K₄NbSe₄F (space group P-43m); r2SCAN with independent particles and HSE06's gap, at long wavelengths; long-wave birefringence by independent particles 0.000; long-wave refractive index by independent particles 2.01
Sr8Al12O21Te2 (space group P1); r2SCAN with independent particles and HSE06's gap, at long wavelengths; long-wave birefringence by independent particles 0.136; long-wave refractive index by independent particles 1.87
Zn2GeS4 (space group I-4); r2SCAN with independent particles and HSE06's gap, at long wavelengths; long-wave birefringence by independent particles 0.027; long-wave refractive index by independent particles 2.37
BaHfN₂ (space group P4/nmm); r2SCAN with independent particles and HSE06's gap, at long wavelengths; long-wave birefringence by independent particles 0.113; long-wave refractive index by independent particles 2.49
TiO(SeO₄) (space group Pnma); r2SCAN with independent particles and HSE06's gap, at long wavelengths; long-wave birefringence by independent particles 0.168; long-wave refractive index by independent particles 1.90
Hg₆TaTe₄F₉ (space group P3m1); r2SCAN with independent particles and HSE06's gap, at long wavelengths; long-wave birefringence by independent particles 0.046; long-wave refractive index by independent particles 2.27
YOBr₂ (space group C2/m); r2SCAN+rVV10 with independent particles and HSE06's gap, at long wavelengths; long-wave birefringence by independent particles 0.363; long-wave refractive index by independent particles 1.99
BiSI (space group P3m1); r2SCAN+rVV10 with independent particles and r2SCAN+rVV10's gap, at long wavelengths; long-wave birefringence by independent particles 0.244; long-wave refractive index by independent particles 3.10
K₂NiP₂ (space group Cmcm); r2SCAN with independent particles and r2SCAN's gap, at long wavelengths; long-wave birefringence by independent particles 0.652; long-wave refractive index by independent particles 2.97
HfSb₂O₆ (space group P3); r2SCAN with independent particles and HSE06's gap, at long wavelengths; long-wave birefringence by independent particles 0.081; long-wave refractive index by independent particles 2.14
Ba₃Si₂O₄Te₃ (space group R3m); r2SCAN with independent particles and HSE06's gap, at long wavelengths; long-wave birefringence by independent particles 0.095; long-wave refractive index by independent particles 2.16
Na₄SbH (space group Cmc2₁); r2SCAN with independent particles and r2SCAN's gap, at long wavelengths; long-wave birefringence by independent particles 0.058; long-wave refractive index by independent particles 2.56
LiMg₂TcN₄ (space group Cmc2₁); r2SCAN with independent particles and HSE06's gap, at long wavelengths; long-wave birefringence by independent particles 0.027; long-wave refractive index by independent particles 2.41
YAgS₂ (space group I4₁md); r2SCAN with independent particles and HSE06's gap, at long wavelengths; long-wave birefringence by independent particles 0.091; long-wave refractive index by independent particles 2.55
K2CuAs (space group Cmcm); r2SCAN+rVV10 with independent particles and HSE06's gap, at long wavelengths; long-wave birefringence by independent particles 0.387; long-wave refractive index by independent particles 2.47
B₄P₄N₄Se₃ (space group C2/m); r2SCAN with independent particles and HSE06's gap, at long wavelengths; long-wave birefringence by independent particles 0.091; long-wave refractive index by independent particles 2.10